{"compound": "CdCuAgSiSe4", "space_group": "I-4, no. 82", "system": "Cu vacancy (V_Cu), at the chemical potential limit most favorable to the defect", "method": "r²SCAN with HSE06 band edges", "defect formation energy of the 0 charge state for EF at the valence band edge [eV]": 0.80, "defect formation energy of the -1 charge state for EF at the valence band edge [eV]": 0.87}
{"compound": "scheelite-type WSrO4", "system": "F substitutional on O (F_O), at the chemical potential limit most favorable to the defect", "method": "r²SCAN with HSE06 band edges", "defect formation energy of the +1 charge state for EF at the valence band edge [eV]": -2.48, "defect formation energy of the 0 charge state for EF at the valence band edge [eV]": 1.73, "defect formation energy of the -1 charge state for EF at the valence band edge [eV]": 7.17}